According to r²SCAN, Sc2Si3 (Fdd2) has a calculated band gap of 0.00 eV.
According to r²SCAN, trigonal SrCaGa$_{2}$Al$_{2}$ (P$\bar{3}$m1, #164) has a plasma frequency of 2.48 eV, a rms Fermi velocity of 4.54 ×10⁵ m/s, a resistivity times mean free path of 41.7 ×10⁻¹⁶ Ω m², a lowest plasma frequency of 1.95 eV, a highest plasma frequency of 2.71 eV and a resistivity times mean free path along best axis of 36.7 ×10⁻¹⁶ Ω m².
At the vdW-DF-cx level, orthorhombic TaSeCl (Pmn2$_{1}$, #31) shows an exfoliation energy of 18.9 meV/Å².
At the r²SCAN level, monoclinic LuAg(CO$_{3}$)$_{2}$ (C2/c, #15) shows an energy of formation of -1.92 eV/atom.
According to r²SCAN+rVV10, Ge2SeS (Pmc21) has a hole mass (along c) of 0.77 m_e, a hole mass (along a) of 1.2 m_e and a hole mass (along b) of 1.2 m_e.
According to r²SCAN, monoclinic YZrTaN$_{3}$ (P2$_{1}$/m, #11) has an interband ε2 (0.5 eV) of 28, an interband ε2 (0.75 eV) of 24, an interband ε2 (1 eV) of 14, an interband ε2 (1.25 eV) of 11, an interband ε2 (1.5 eV) of 13 and an interband ε2 (2 eV) of 7.8.
According to GGA-PBEsol, monoclinic MgZn$_{5}$S$_{4}$Te$_{2}$ (Cm, #8) has a calculated smallest direct gap of 0.997 eV.
According to r²SCAN+rVV10, triclinic K$_{2}$As$_{2}$Se$_{3}$S (P1, #1) has a mean Bader charge (K) of 0.82 e, a mean Bader charge (As) of 0.60 e, a mean Bader charge (Se) of -0.65 e and a mean Bader charge (S) of -0.88 e.
According to r²SCAN, TiCr2 (Fd-3m) has a mean Bader basin volume (Ti) of 10.4 Å³ and a mean Bader basin volume (Cr) of 14.7 Å³.
According to r²SCAN, cubic CsNa$_{2}$Si$_{17}$ (Fd$\bar{3}$m, #227) has a states at the Fermi level per eV per atom of its element (Si 3p) of 0.20.
According to PET-OMat-S (machine-learned potential), orthorhombic LaTi$_{2}$CoIr (Cmcm, #63) has a volume of 19.0 Å³/atom.
At the HSE level, Li on Ga's site next to interstitial Li in β-Ga2O3 (C2/m) (remark: the host may rearrange around Li_Ga–Li_i(+2); shallow levels aren't counted) shows a highest stable charge of 2 e.